[r2SCAN shifted to the HSE06 gap] MgRuO4 [P2/c]: RI (long-wavelength limit) = 2.94, ε_inf = 8.63, refractive index n (λ = 589 nm) = 3.04, optical birefringence (λ → ∞) = 0.287, Δn at 589 nm = 0.753, E_onset (direct absorption, α = 1/μm) = 1.52 eV
[r2SCAN+rVV10 shifted to the HSE06 gap] C7H5N3O [P21/c, #14]: RI (long-wavelength limit) = 1.87, ε_inf = 3.49, refractive index n (λ = 589 nm) = 1.95, optical birefringence (λ → ∞) = 0.576, Δn at 589 nm = 0.704, constringence = 13
[r2SCAN+rVV10 shifted to the HSE06 gap] C6H9N3O5 [P-1, #2]: RI (long-wavelength limit) = 1.69, ε_inf = 2.86, refractive index n (λ = 589 nm) = 1.73, optical birefringence (λ → ∞) = 0.393, Δn at 589 nm = 0.430, constringence = 26
[r2SCAN+U shifted to the HSE06 gap] Ba2ZrVO6 [I4/mmm, #139]: RI (long-wavelength limit) = 2.17, ε_inf = 4.71, refractive index n (λ = 589 nm) = 2.24, optical birefringence (λ → ∞) = 0.080, Δn at 589 nm = 0.100, E_onset (direct absorption, α = 1/μm) = 3.69 eV
[r2SCAN+rVV10 shifted to the HSE06 gap] C6H18F4O2P2Si [P21/c, #14]: RI (long-wavelength limit) = 1.54, ε_inf = 2.36, refractive index n (λ = 589 nm) = 1.55, optical birefringence (λ → ∞) = 0.007, Δn at 589 nm = 0.007, constringence = 76
[r2SCAN shifted to the HSE06 gap] Ba3CaF8 [I4/mmm]: RI (long-wavelength limit) = 1.50, ε_inf = 2.25, refractive index n (λ = 589 nm) = 1.51, optical birefringence (λ → ∞) = 0.000, Δn at 589 nm = 0.000, constringence = 94
[r2SCAN+U shifted to the HSE06 gap] BiCrGeO5 [P-1]: RI (long-wavelength limit) = 2.16, ε_inf = 4.67, refractive index n (λ = 589 nm) = 2.22, optical birefringence (λ → ∞) = 0.055, Δn at 589 nm = 0.059, constringence = 25
[r2SCAN+rVV10 shifted to the HSE06 gap] C12H24N6O6S4 [P-1, #2]: RI (long-wavelength limit) = 1.71, ε_inf = 2.91, refractive index n (λ = 589 nm) = 1.74, optical birefringence (λ → ∞) = 0.183, Δn at 589 nm = 0.216, constringence = 28